Computed values

crystal; symmetry; method; result
orthorhombic Sc2TeS2; Fddd; DFT-r2SCAN; "volume of the unit cell 1956 Å³; number of atoms in the cell 80; volume per atom 24.45 Å³"
V2InC; P63/mmc; r2SCAN+rVV10; "volume of the unit cell 105.2 Å³; number of formula units Z 2"
orthorhombic Cd3PAs; Cmme; AM05; "conventional cell volume 492.3 Å³; number of atoms in the cell 20"
trigonal ZrSiO4; P321; LAK; "conventional cell volume 242.7 Å³; number of atoms in the cell 12; volume per atom 20.22 Å³"
gamma-Mg2GeO4; -; PBEsol+D3(BJ); "volume of the unit cell 559.0 Å³; number of atoms in the cell 56"
Co6BGe4; P63/mmc; DFT-PBE; "cell volume V (Z = 2) 277.0 Å³; volume per atom 12.59 Å³"
Mg2Hg4Se5Te; P3m1; PET-OMAD-S (machine-learned potential); unit cell volume (12 atoms) 347.0 Å³
BaCu2Te2; I4/mmm; r2SCAN+rVV10; "unit cell volume 253.6 Å³; number of atoms in the cell 10"
orthorhombic Sr2CdBi2; Cmc2_1; DFT-r2SCAN; unit cell volume (Z = 4) 714.9 Å³
trigonal Ti2NbAl3; P-3m1; SevenNet-l3i5 (machine-learned potential); "cell volume 98.52 Å³; number of formula units Z 1"
wurtzite AlAs; P63mc; GFN1-xTB (tight binding); "cell volume 86.75 Å³; number of atoms in the cell 4"
K3PtO2; P42/mnm; DFT-PBE; "unit cell volume 280.5 Å³; number of formula units Z 2"